compound & space group & case & functional & largest screened d-shell local moment in the paramagnetic phase [Bohr magnetons] & largest instantaneous d-electron local moment [Bohr magnetons] & quasiparticle mass renormalisation \\
\hline
Mn3B4 & Immm & +1% biaxial strain in the (010) plane & PBEsol+DMFT & 1.252 & 2.216 & 3.174 \\